DFT results

NaCd2InTe4 [I-42m]; r²SCAN+rVV10; average volume per atom 36.0 Å³ per atom
BiSb3Te6 [C2/m], C2/m-ordered, unlike-pair fraction 37%; DFT-PBEsol; average volume per atom 31.0 Å³ per atom
Pt3Pd4Cu [I4/mmm], at p = 15 GPa; DFT-PBEsol; average volume per atom 13.6 Å³ per atom
Hf3TiN [C2/m]; DFT-r2SCAN; average volume per atom 17.5 Å³ per atom